Computed values

DFT (r2SCAN) gives LaPd5InP2 (space group P4/mmm) an ε_2 at 3 eV excluding the intraband (Drude) term of 8.9 and an ε_2 at 5 eV excluding the intraband (Drude) term of 6.7.
DFT (r2SCAN) predicts that ScNi5In7 (space group Imm2) has an ε_2 at 0.5 eV excluding the intraband (Drude) term of 87, an ε_2 at 0.75 eV excluding the intraband (Drude) term of 57, an ε_2 at 1 eV excluding the intraband (Drude) term of 37, an ε_2 at 1.25 eV excluding the intraband (Drude) term of 26, an ε_2 at 1.5 eV excluding the intraband (Drude) term of 18 and an ε_2 at 2 eV excluding the intraband (Drude) term of 20.
DFT (r2SCAN) gives Sc2NiPt (space group Amm2) an ε_2 at 3 eV excluding the intraband (Drude) term of 12 and an ε_2 at 5 eV excluding the intraband (Drude) term of 9.9.
DFT (r2SCAN) gives CaMg3Pd2 (space group P6/mmm) an ε_2 at 0.5 eV excluding the intraband (Drude) term of 51, an ε_2 at 0.75 eV excluding the intraband (Drude) term of 60, an ε_2 at 1 eV excluding the intraband (Drude) term of 35, an ε_2 at 1.25 eV excluding the intraband (Drude) term of 24, an ε_2 at 1.5 eV excluding the intraband (Drude) term of 13 and an ε_2 at 2 eV excluding the intraband (Drude) term of 5.8.
DFT (r2SCAN) gives ScZr2Au (space group P4mm) an ε_2 at 3 eV excluding the intraband (Drude) term of 13 and an ε_2 at 5 eV excluding the intraband (Drude) term of 7.1.
DFT (r2SCAN) predicts that Sc7Au2Te2 (space group Imm2) has an ε_2 at 0.5 eV excluding the intraband (Drude) term of 37, an ε_2 at 0.75 eV excluding the intraband (Drude) term of 29, an ε_2 at 1 eV excluding the intraband (Drude) term of 25, an ε_2 at 1.25 eV excluding the intraband (Drude) term of 20, an ε_2 at 1.5 eV excluding the intraband (Drude) term of 19 and an ε_2 at 2 eV excluding the intraband (Drude) term of 13.
DFT (r2SCAN) gives HfMo7 (space group Im-3m) an ε_2 at 3 eV excluding the intraband (Drude) term of 22 and an ε_2 at 5 eV excluding the intraband (Drude) term of 14.
DFT (r2SCAN) predicts that Sr2Ag2In (space group C2/m) has an ε_2 at 0.5 eV excluding the intraband (Drude) term of 77, an ε_2 at 0.75 eV excluding the intraband (Drude) term of 54, an ε_2 at 1 eV excluding the intraband (Drude) term of 32, an ε_2 at 1.25 eV excluding the intraband (Drude) term of 23, an ε_2 at 1.5 eV excluding the intraband (Drude) term of 19 and an ε_2 at 2 eV excluding the intraband (Drude) term of 11.
DFT (r2SCAN) gives BaCaZn (space group I4mm) an ε_2 at 0.5 eV excluding the intraband (Drude) term of 45, an ε_2 at 0.75 eV excluding the intraband (Drude) term of 45, an ε_2 at 1 eV excluding the intraband (Drude) term of 30, an ε_2 at 1.25 eV excluding the intraband (Drude) term of 22, an ε_2 at 1.5 eV excluding the intraband (Drude) term of 19 and an ε_2 at 2 eV excluding the intraband (Drude) term of 12.
DFT (r2SCAN) predicts that HfZrW4 (space group F-43m) has an ε_2 at 3 eV excluding the intraband (Drude) term of 19 and an ε_2 at 5 eV excluding the intraband (Drude) term of 11.
DFT (r2SCAN) predicts that Y2Pt5Zn5 (space group Pmmm) has an ε_2 at 0.5 eV excluding the intraband (Drude) term of 95, an ε_2 at 0.75 eV excluding the intraband (Drude) term of 53, an ε_2 at 1 eV excluding the intraband (Drude) term of 30, an ε_2 at 1.25 eV excluding the intraband (Drude) term of 22, an ε_2 at 1.5 eV excluding the intraband (Drude) term of 16 and an ε_2 at 2 eV excluding the intraband (Drude) term of 11.
DFT (r2SCAN) gives Ba2Ir2Ga2B (space group C2/m) an ε_2 at 3 eV excluding the intraband (Drude) term of 8.3 and an ε_2 at 5 eV excluding the intraband (Drude) term of 5.6.
DFT (r2SCAN) predicts that Mg2Al (space group P-62m) has an ε_2 at 0.5 eV excluding the intraband (Drude) term of 76, an ε_2 at 0.75 eV excluding the intraband (Drude) term of 55, an ε_2 at 1 eV excluding the intraband (Drude) term of 45, an ε_2 at 1.25 eV excluding the intraband (Drude) term of 58, an ε_2 at 1.5 eV excluding the intraband (Drude) term of 58 and an ε_2 at 2 eV excluding the intraband (Drude) term of 24.
DFT (r2SCAN) gives YAu4Sb (space group F-43m) an ε_2 at 0.5 eV excluding the intraband (Drude) term of 40, an ε_2 at 0.75 eV excluding the intraband (Drude) term of 57, an ε_2 at 1 eV excluding the intraband (Drude) term of 47, an ε_2 at 1.25 eV excluding the intraband (Drude) term of 42, an ε_2 at 1.5 eV excluding the intraband (Drude) term of 42 and an ε_2 at 2 eV excluding the intraband (Drude) term of 36.
DFT (r2SCAN) predicts that AlZr6N4 (space group Cmcm) has an ε_2 at 3 eV excluding the intraband (Drude) term of 11 and an ε_2 at 5 eV excluding the intraband (Drude) term of 7.4.
DFT (r2SCAN) predicts that La2Rh3AuGe4 (space group P-4m2) has an ε_2 at 3 eV excluding the intraband (Drude) term of 9.1 and an ε_2 at 5 eV excluding the intraband (Drude) term of 7.7.
DFT (r2SCAN) predicts that Sc2RuC2 (space group P4/mbm) has an ε_2 at 3 eV excluding the intraband (Drude) term of 20 and an ε_2 at 5 eV excluding the intraband (Drude) term of 9.5.
r2SCAN+rVV10 gives Ba2Ni2Ga (space group R-3m) an ε_2 at 0.5 eV excluding the intraband (Drude) term of 31, an ε_2 at 0.75 eV excluding the intraband (Drude) term of 19, an ε_2 at 1 eV excluding the intraband (Drude) term of 14, an ε_2 at 1.25 eV excluding the intraband (Drude) term of 14, an ε_2 at 1.5 eV excluding the intraband (Drude) term of 15 and an ε_2 at 2 eV excluding the intraband (Drude) term of 12.
DFT (r2SCAN) predicts that La2Pd2AsP (space group P-6m2) has an ε_2 at 0.5 eV excluding the intraband (Drude) term of 1.4, an ε_2 at 0.75 eV excluding the intraband (Drude) term of 1.5, an ε_2 at 1 eV excluding the intraband (Drude) term of 1.9, an ε_2 at 1.25 eV excluding the intraband (Drude) term of 4.4, an ε_2 at 1.5 eV excluding the intraband (Drude) term of 18 and an ε_2 at 2 eV excluding the intraband (Drude) term of 20.
DFT (r2SCAN) predicts that Ta2VMo (space group P4/mmm) has an ε_2 at 0.5 eV excluding the intraband (Drude) term of 80, an ε_2 at 0.75 eV excluding the intraband (Drude) term of 63, an ε_2 at 1 eV excluding the intraband (Drude) term of 71, an ε_2 at 1.25 eV excluding the intraband (Drude) term of 39, an ε_2 at 1.5 eV excluding the intraband (Drude) term of 24 and an ε_2 at 2 eV excluding the intraband (Drude) term of 18.
DFT (r2SCAN) predicts that Ca2Au5Ga4 (space group Fmmm) has an ε_2 at 0.5 eV excluding the intraband (Drude) term of 103, an ε_2 at 0.75 eV excluding the intraband (Drude) term of 61, an ε_2 at 1 eV excluding the intraband (Drude) term of 51, an ε_2 at 1.25 eV excluding the intraband (Drude) term of 35, an ε_2 at 1.5 eV excluding the intraband (Drude) term of 22 and an ε_2 at 2 eV excluding the intraband (Drude) term of 12.
DFT (r2SCAN) gives Lu2PtSi (space group Amm2) an ε_2 at 3 eV excluding the intraband (Drude) term of 9.1 and an ε_2 at 5 eV excluding the intraband (Drude) term of 8.2.
DFT (r2SCAN) predicts that Zr3Co2Pd (space group P4/mmm) has an ε_2 at 3 eV excluding the intraband (Drude) term of 16 and an ε_2 at 5 eV excluding the intraband (Drude) term of 12.
DFT (r2SCAN) predicts that Zr4CBi2N (space group P-3m1) has an ε_2 at 3 eV excluding the intraband (Drude) term of 13 and an ε_2 at 5 eV excluding the intraband (Drude) term of 11.
DFT (r2SCAN) gives La7Ru2Ge2 (space group Imm2) an ε_2 at 3 eV excluding the intraband (Drude) term of 18 and an ε_2 at 5 eV excluding the intraband (Drude) term of 6.5.
DFT (r2SCAN) gives CaNi4In6 (space group I-42m) an ε_2 at 3 eV excluding the intraband (Drude) term of 18 and an ε_2 at 5 eV excluding the intraband (Drude) term of 6.8.
DFT (r2SCAN) gives LaMgCu (space group P-62m) an ε_2 at 0.5 eV excluding the intraband (Drude) term of 106, an ε_2 at 0.75 eV excluding the intraband (Drude) term of 48, an ε_2 at 1 eV excluding the intraband (Drude) term of 37, an ε_2 at 1.25 eV excluding the intraband (Drude) term of 29, an ε_2 at 1.5 eV excluding the intraband (Drude) term of 27 and an ε_2 at 2 eV excluding the intraband (Drude) term of 14.
r2SCAN+rVV10 predicts that Sr2Sb (space group I4/mmm) has an ε_2 at 0.5 eV excluding the intraband (Drude) term of 2.5, an ε_2 at 0.75 eV excluding the intraband (Drude) term of 2.7, an ε_2 at 1 eV excluding the intraband (Drude) term of 3.0, an ε_2 at 1.25 eV excluding the intraband (Drude) term of 3.5, an ε_2 at 1.5 eV excluding the intraband (Drude) term of 4.3 and an ε_2 at 2 eV excluding the intraband (Drude) term of 3.0.
DFT (r2SCAN) gives LaRh4As3 (space group P4/mmm) an ε_2 at 0.5 eV excluding the intraband (Drude) term of 60, an ε_2 at 0.75 eV excluding the intraband (Drude) term of 41, an ε_2 at 1 eV excluding the intraband (Drude) term of 36, an ε_2 at 1.25 eV excluding the intraband (Drude) term of 33, an ε_2 at 1.5 eV excluding the intraband (Drude) term of 30 and an ε_2 at 2 eV excluding the intraband (Drude) term of 16.
DFT (r2SCAN) predicts that CaPtSb (space group P-6m2) has an ε_2 at 0.5 eV excluding the intraband (Drude) term of 0.32, an ε_2 at 0.75 eV excluding the intraband (Drude) term of 3.1, an ε_2 at 1 eV excluding the intraband (Drude) term of 16, an ε_2 at 1.25 eV excluding the intraband (Drude) term of 18, an ε_2 at 1.5 eV excluding the intraband (Drude) term of 5.3 and an ε_2 at 2 eV excluding the intraband (Drude) term of 7.5.
DFT (r2SCAN) gives MoNi4Pd3 (space group I4/mmm) an ε_2 at 3 eV excluding the intraband (Drude) term of 14 and an ε_2 at 5 eV excluding the intraband (Drude) term of 5.8.
DFT (r2SCAN) predicts that Ni3Cu (space group I4/mmm) has an ε_2 at 3 eV excluding the intraband (Drude) term of 9.5 and an ε_2 at 5 eV excluding the intraband (Drude) term of 4.1.